| compound | space group | functional | ΔHf [eV atom⁻¹] |
|---|---|---|---|
| hydrogen selenide (H2Se) | Pbcm | r2SCAN+rVV10 | -0.01 |
| MgTiZn3 | P-1 | r²SCAN | -0.08 |